{"formula": "Mg₂O₈Ta₂V", "sg": "C2/c", "xc": "r²SCAN+U", "RMS atomic displacement (Mg, a axis, 298 K) [Å]": 0.087, "√⟨u_b²⟩ of Mg at 298 K [Å]": 0.071, "rms displacement of Mg along c at 298 K [Å]": 0.070, "RMS atomic displacement (Ta, a axis, 298 K) [Å]": 0.061, "√⟨u_b²⟩ of Ta at 298 K [Å]": 0.061, "rms displacement of Ta along c at 298 K [Å]": 0.058}
{"formula": "potassium lead chloride", "sg": "P2₁/c", "xc": "r²SCAN+rVV10", "RMS atomic displacement (Cl, a axis, 298 K) [Å]": 0.142, "√⟨u_b²⟩ of Cl at 298 K [Å]": 0.142, "rms displacement of Cl along c at 298 K [Å]": 0.151}
{"formula": "Bi₂O₁₆Te₂W₃", "sg": "C2/c", "xc": "r2SCAN", "RMS atomic displacement (Te, a axis, 298 K) [Å]": 0.088, "√⟨u_b²⟩ of Te at 298 K [Å]": 0.095, "rms displacement of Te along c at 298 K [Å]": 0.083, "RMS atomic displacement (O, a axis, 298 K) [Å]": 0.100, "√⟨u_b²⟩ of O at 298 K [Å]": 0.104, "rms displacement of O along c at 298 K [Å]": 0.100}
{"formula": "pseudocubic cadmium indium selenide", "xc": "r²SCAN+rVV10", "rms displacement of Cd along c at 298 K [Å]": 0.128, "r.m.s. amplitude of thermal vibration of Cd transverse to the c-axis at T = 298 K [Å]": 0.141, "rms displacement of In along c at 298 K [Å]": 0.131, "r.m.s. amplitude of thermal vibration of In transverse to the c-axis at T = 298 K [Å]": 0.120, "rms displacement of Se along c at 298 K [Å]": 0.123, "r.m.s. amplitude of thermal vibration of Se transverse to the c-axis at T = 298 K [Å]": 0.124}
{"formula": "Ba₃O₉Tm₄", "sg": "R32", "xc": "r2SCAN", "rms displacement of Ba along c at 298 K [Å]": 0.195, "r.m.s. amplitude of thermal vibration of Ba transverse to the c-axis at T = 298 K [Å]": 0.106, "rms displacement of Tm along c at 298 K [Å]": 0.065, "r.m.s. amplitude of thermal vibration of Tm transverse to the c-axis at T = 298 K [Å]": 0.067, "rms displacement of O along c at 298 K [Å]": 0.100, "r.m.s. amplitude of thermal vibration of O transverse to the c-axis at T = 298 K [Å]": 0.123}
{"formula": "trivanadium pentoxide", "sg": "P2/c", "xc": "r²SCAN+U", "RMS atomic displacement (V, a axis, 298 K) [Å]": 0.058, "√⟨u_b²⟩ of V at 298 K [Å]": 0.058, "rms displacement of V along c at 298 K [Å]": 0.059, "RMS atomic displacement (O, a axis, 298 K) [Å]": 0.071, "√⟨u_b²⟩ of O at 298 K [Å]": 0.068, "rms displacement of O along c at 298 K [Å]": 0.072}
{"formula": "Ca₃Pd", "sg": "Pnma", "xc": "r2SCAN", "RMS atomic displacement (Ca, a axis, 298 K) [Å]": 0.130, "√⟨u_b²⟩ of Ca at 298 K [Å]": 0.133, "rms displacement of Ca along c at 298 K [Å]": 0.134, "RMS atomic displacement (Pd, a axis, 298 K) [Å]": 0.115, "√⟨u_b²⟩ of Pd at 298 K [Å]": 0.184, "rms displacement of Pd along c at 298 K [Å]": 0.152}
{"formula": "calcium magnesium silicide", "sg": "Pnma", "xc": "r2SCAN", "RMS atomic displacement (Si, a axis, 298 K) [Å]": 0.089, "√⟨u_b²⟩ of Si at 298 K [Å]": 0.083, "rms displacement of Si along c at 298 K [Å]": 0.091}
{"formula": "zinc arsenate", "sg": "P2₁/c", "xc": "r2SCAN", "RMS atomic displacement (Zn, a axis, 298 K) [Å]": 0.095, "√⟨u_b²⟩ of Zn at 298 K [Å]": 0.092, "rms displacement of Zn along c at 298 K [Å]": 0.102, "RMS atomic displacement (As, a axis, 298 K) [Å]": 0.074, "√⟨u_b²⟩ of As at 298 K [Å]": 0.086, "rms displacement of As along c at 298 K [Å]": 0.090}
{"formula": "GaGeNSr₂", "sg": "P2₁/m", "xc": "r2SCAN", "RMS atomic displacement (Sr, a axis, 298 K) [Å]": 0.094, "√⟨u_b²⟩ of Sr at 298 K [Å]": 0.096, "rms displacement of Sr along c at 298 K [Å]": 0.093, "RMS atomic displacement (Ga, a axis, 298 K) [Å]": 0.083, "√⟨u_b²⟩ of Ga at 298 K [Å]": 0.086, "rms displacement of Ga along c at 298 K [Å]": 0.101}
{"formula": "ZnSiTeO6", "sg": "P-31c", "xc": "r2SCAN", "rms displacement of O along c at 298 K [Å]": 0.072, "r.m.s. amplitude of thermal vibration of O transverse to the c-axis at T = 298 K [Å]": 0.067}
{"formula": "CuInMo2O8", "sg": "C2/c", "xc": "r2SCAN", "RMS atomic displacement (Cu, a axis, 298 K) [Å]": 0.096, "√⟨u_b²⟩ of Cu at 298 K [Å]": 0.112, "rms displacement of Cu along c at 298 K [Å]": 0.082, "RMS atomic displacement (In, a axis, 298 K) [Å]": 0.069, "√⟨u_b²⟩ of In at 298 K [Å]": 0.078, "rms displacement of In along c at 298 K [Å]": 0.075}
{"formula": "Cl₂NbS₂", "sg": "C2/m", "xc": "r²SCAN+rVV10", "RMS atomic displacement (Cl, a axis, 298 K) [Å]": 0.103, "√⟨u_b²⟩ of Cl at 298 K [Å]": 0.105, "rms displacement of Cl along c at 298 K [Å]": 0.111}
{"formula": "AlGaMgTe₄", "sg": "I4̄", "xc": "r²SCAN+rVV10", "rms displacement of Te along c at 298 K [Å]": 0.117, "r.m.s. amplitude of thermal vibration of Te transverse to the c-axis at T = 298 K [Å]": 0.118}
{"formula": "CsTiBr3", "sg": "C2/m", "xc": "r²SCAN+U+rVV10", "RMS atomic displacement (Cs, a axis, 298 K) [Å]": 0.166, "√⟨u_b²⟩ of Cs at 298 K [Å]": 0.167, "rms displacement of Cs along c at 298 K [Å]": 0.209, "RMS atomic displacement (Ti, a axis, 298 K) [Å]": 0.132, "√⟨u_b²⟩ of Ti at 298 K [Å]": 0.132, "rms displacement of Ti along c at 298 K [Å]": 0.139}
{"formula": "Cd₄MgO₅", "sg": "I4/m", "xc": "r2SCAN", "rms displacement of Mg along c at 298 K [Å]": 0.117, "r.m.s. amplitude of thermal vibration of Mg transverse to the c-axis at T = 298 K [Å]": 0.078, "rms displacement of Cd along c at 298 K [Å]": 0.074, "r.m.s. amplitude of thermal vibration of Cd transverse to the c-axis at T = 298 K [Å]": 0.077, "rms displacement of O along c at 298 K [Å]": 0.093, "r.m.s. amplitude of thermal vibration of O transverse to the c-axis at T = 298 K [Å]": 0.085}
{"formula": "AlBaN₅O₃Si₄", "sg": "Cmc2₁", "xc": "r2SCAN", "RMS atomic displacement (Si, a axis, 298 K) [Å]": 0.055, "√⟨u_b²⟩ of Si at 298 K [Å]": 0.063, "rms displacement of Si along c at 298 K [Å]": 0.053, "RMS atomic displacement (O, a axis, 298 K) [Å]": 0.110, "√⟨u_b²⟩ of O at 298 K [Å]": 0.069, "rms displacement of O along c at 298 K [Å]": 0.090}
{"formula": "CrS₃Sc", "sg": "R3̄", "xc": "r2SCAN", "rms displacement of Sc along c at 298 K [Å]": 0.082, "r.m.s. amplitude of thermal vibration of Sc transverse to the c-axis at T = 298 K [Å]": 0.081, "rms displacement of Cr along c at 298 K [Å]": 0.073, "r.m.s. amplitude of thermal vibration of Cr transverse to the c-axis at T = 298 K [Å]": 0.072, "rms displacement of S along c at 298 K [Å]": 0.085, "r.m.s. amplitude of thermal vibration of S transverse to the c-axis at T = 298 K [Å]": 0.081}
{"formula": "NiRuSbO6", "sg": "P-31c", "xc": "r²SCAN+U", "rms displacement of Ni along c at 298 K [Å]": 0.073, "r.m.s. amplitude of thermal vibration of Ni transverse to the c-axis at T = 298 K [Å]": 0.070, "rms displacement of Ru along c at 298 K [Å]": 0.064, "r.m.s. amplitude of thermal vibration of Ru transverse to the c-axis at T = 298 K [Å]": 0.052, "rms displacement of Sb along c at 298 K [Å]": 0.069, "r.m.s. amplitude of thermal vibration of Sb transverse to the c-axis at T = 298 K [Å]": 0.055}
{"formula": "Ca₂FeN₂", "sg": "C2/m", "xc": "r2SCAN", "RMS atomic displacement (Ca, a axis, 298 K) [Å]": 0.084, "√⟨u_b²⟩ of Ca at 298 K [Å]": 0.078, "rms displacement of Ca along c at 298 K [Å]": 0.084, "RMS atomic displacement (Fe, a axis, 298 K) [Å]": 0.077, "√⟨u_b²⟩ of Fe at 298 K [Å]": 0.080, "rms displacement of Fe along c at 298 K [Å]": 0.080}
{"formula": "MgCd3Te4", "sg": "I-42m", "xc": "r²SCAN+rVV10", "rms displacement of Mg along c at 298 K [Å]": 0.144, "r.m.s. amplitude of thermal vibration of Mg transverse to the c-axis at T = 298 K [Å]": 0.145, "rms displacement of Cd along c at 298 K [Å]": 0.153, "r.m.s. amplitude of thermal vibration of Cd transverse to the c-axis at T = 298 K [Å]": 0.154, "rms displacement of Te along c at 298 K [Å]": 0.131, "r.m.s. amplitude of thermal vibration of Te transverse to the c-axis at T = 298 K [Å]": 0.133}
{"formula": "MnV2TeO7", "sg": "P-1", "xc": "r²SCAN+U", "RMS atomic displacement (Te, a axis, 298 K) [Å]": 0.081, "√⟨u_b²⟩ of Te at 298 K [Å]": 0.082, "rms displacement of Te along c at 298 K [Å]": 0.079, "RMS atomic displacement (O, a axis, 298 K) [Å]": 0.090, "√⟨u_b²⟩ of O at 298 K [Å]": 0.093, "rms displacement of O along c at 298 K [Å]": 0.094}
{"formula": "perovskite-type cadmium metagermanate", "xc": "r2SCAN", "RMS atomic displacement (Cd, a axis, 298 K) [Å]": 0.072, "√⟨u_b²⟩ of Cd at 298 K [Å]": 0.073, "rms displacement of Cd along c at 298 K [Å]": 0.068, "RMS atomic displacement (Ge, a axis, 298 K) [Å]": 0.053, "√⟨u_b²⟩ of Ge at 298 K [Å]": 0.054, "rms displacement of Ge along c at 298 K [Å]": 0.054}
{"formula": "nickel nitride", "sg": "P6₃22", "xc": "r2SCAN", "rms displacement of Ni along c at 298 K [Å]": 0.073, "r.m.s. amplitude of thermal vibration of Ni transverse to the c-axis at T = 298 K [Å]": 0.074, "rms displacement of N along c at 298 K [Å]": 0.069, "r.m.s. amplitude of thermal vibration of N transverse to the c-axis at T = 298 K [Å]": 0.070}